DFT results

We ran LDA on PbHg2 (P6/mmm) (keeping the NaHg2 lattice) and found that its DOS near EF (about ±0.2 eV) is 0.335 states/eV per atom and its average vF is 10.97 10⁵ m/s.